## Ga<sub>4</sub>Pt<sub>2</sub>Ba in Immm
DFT (r2SCAN) results
unit-cell volume: 269.4 Å³
number of atoms in the cell: 14
volume per atom: 19.24 Å³

## Fe<sub>7</sub>Ge in Fm-3m
DFT (PBEsol) results
cell volume V (32 atoms): 364.5 Å³

## wurtz-stannite ZnCu<sub>2</sub>SiS<sub>4</sub>
PET-OMat-S+D3(BJ) (machine-learned potential) results
conventional cell volume (Z = 2): 282.1 Å³

## TiCd in R-3m
DFT (r2SCAN) results
unit cell volume (hexagonal axes): 112.9 Å³
number of formula units Z: 3
volume per atom: 18.82 Å³

## RuB in Immm
SG4 results
unit cell volume: 80.73 Å³
number of formula units Z: 4

## In2ScAgPd2 in I4mm
DFT (PBEsol) results
cell volume (24 atoms): 429.7 Å³
volume per atom: 17.90 Å³

## cubic Ag<sub>2</sub>O
PET-MAD-S 1.6 (machine-learned potential) results
volume of the conventional unit cell (6 atoms): 108.1 Å³
volume per atom: 18.02 Å³

## Cu<sub>7</sub>Ag<sub>3</sub> in P4/mmm
EAM (force field) results
remark: doubtful: it relaxed to a cell whose proportions differ from the given one's by over 8%
volume of the unit cell: 138.6 Å³
number of atoms in the cell: 10
volume per atom: 13.86 Å³

## Cd2PbS3 in P-3m1
DFT (r2SCAN) results
unit cell volume (6 atoms): 133.6 Å³
volume per atom: 22.27 Å³

## TaLaO<sub>4</sub> in I4<sub>1</sub>/a
hybrid DFT (HSE06) results
volume of the conventional unit cell (Z = 4): 338.5 Å³

## Bi2FeO6 in P42/mnm
r2SCAN+rVV10 results
volume of the conventional unit cell (Z = 2): 232.6 Å³
volume per atom: 12.92 Å³

## RuCo3Ni2 in Amm2
DFT (r2SCAN) results
remark: doubtful
volume of the conventional unit cell (12 atoms): 135.0 Å³

## hcp In
BLYP results
unit cell volume (2 atoms): 63.03 Å³

## Tl<sub>4</sub>GeO<sub>4</sub> in P-42<sub>1</sub>c
DFT (r2SCAN) results
cell volume V (18 atoms): 376.2 Å³
volume per atom: 20.90 Å³

## VTaC in P21/m
DFT (PBEsol) results
cell volume (Z = 2): 73.44 Å³

## ordered SnS<sub>0.125</sub>Se<sub>0.875</sub> in Pm
rev-vdW-DF2 results
conventional cell volume: 430.4 Å³
number of atoms in the cell: 16
volume per atom: 26.90 Å³